crystal	space group	case	expt.	method	remark	result
Rh₃Sb₂As₂	P2₁/c	-	-	r2SCAN meta-GGA	-	unscreened plasma energy of free electrons 2.76 eV; least unscreened plasma energy over polarisations 2.52 eV; lowest plasmon 19.45 eV; sunlight absorbed by an opaque piece 47 %; daylight through a 10 nm film 23 %; width of hyperbolic range 0.00 eV
Ge₃As₂Te₆	R3m	electron transport	-	r2SCAN with spin–orbit coupling	The undoped crystal's own electrons and holes change the coefficient by 10 μV/K or more up to 10²⁰ per cm³ at 300 K, up to 10²⁰ at 600 K and up to 10²¹ at 900 K, and the second set's often at heavier doping and lower temperature too. Those values, of which some even have their sign reversed, hang on the overlap, and on giving electrons and holes the same relaxation time. r2SCAN can close a real gap. HSE06 gives these bands no gap	Seebeck coefficient at 900 K (doping 1e+18 per cm³) 24 μV/K; Seebeck coefficient at 900 K (doping 1e+19 per cm³) 23 μV/K
In₂AuPt	P3̄m1	-	-	r2SCAN meta-GGA	-	electrons per atom (filled shells, Pt 5d) 9.1; band centre from the Fermi level (filled shells, Pt 5d) -3.42 eV; electrons per atom (filled shells, Au 5d) 9.6; band centre from the Fermi level (filled shells, Au 5d) -5.07 eV; electrons per atom (filled shells, In 5s) 1.3; band centre from the Fermi level (filled shells, In 5s) -5.51 eV
GaRb₂As₂	P2₁/c	-	-	r2SCAN+rVV10	-	mean Bader basin volume (Rb) 30.4 Å³; mean Bader basin volume (Ga) 22.4 Å³; mean Bader basin volume (As) 41.5 Å³
LiScVF6	P42nm	-	-	r2SCAN+U shifted to the HSE06 gap	-	onset of direct absorption at 1 per μm 3.92 eV; theoretical onset above band gap 0.21 eV; onset of direct absorption at 10 per μm 3.97 eV; direct absorption at 589 nm 0.00 per μm; efficiency of an ideal solar cell 0.5 μm thick by direct absorption 0.1 %
TaZn3	P4/mmm	-	-	r2SCAN meta-GGA	-	resistivity from phonons at 300 K (in the basal plane) 8.410 μΩ cm; resistivity from phonons at 300 K (along c) 24.75 μΩ cm; electron-phonon coupling constant λ 0.254; electrons' mean free path at 300 K 16.35 nm
MoVGa₂O₆	C2/c	-	-	r2SCAN+U	-	mean electron effective mass 21.00 electron masses
SrNaAs	P6̄2m	-	-	r2SCAN+rVV10	-	isochoric specific heat at 298 K 0.388 J/(g K)
K2ZnSiTe4	I-42m	-	-	DFT (PBEsol)	doubtful	static dielectric constant 11.0
Y₈P₃OSe₄	R3̄m	-	-	r2SCAN meta-GGA	-	colour CIELAB (L*) 49; colour CIELAB (a*) 25; colour CIELAB (b*) -5; colour CIELAB (C*) 26
ScVO3	R-3	-	-	r2SCAN with spin–orbit coupling	-	orbital moments (spins along c, V) -0.027 μB; orbital moments (spins along a, V) -0.037 μB
tetragonal Mo5Si3	I4/mcm	-	formation enthalpy = -285 kJ/mol, or -0.369 eV/atom (298 K)	PET-MAD (a learned potential that was trained on r2SCAN), at its own relaxed structure and not DFT's	-	formation energy -0.40 eV per atom
SnNaSb	P6₃mc	lattice fixed to that of NaGeSb	-	r2SCAN meta-GGA	-	mean distance to the nearest neighbour 2.921 Å; mean distance from the Sn site to its 3 nearest neighbours 2.803 Å
PdY₂Si₃	Imm2	-	-	r2SCAN meta-GGA	-	resistivity times mean free path along worst axis 22.4 ×10⁻¹⁶ Ω m²
CeAg2Br8	C2/m	-	-	r2SCAN+rVV10	-	energy above hull 59 meV/atom; cohesive energy 2.96 eV/atom; density 4.50 g/cm³
CaLaRhCu	Amm2	-	-	r2SCAN meta-GGA	-	volume 23.5 Å³ per atom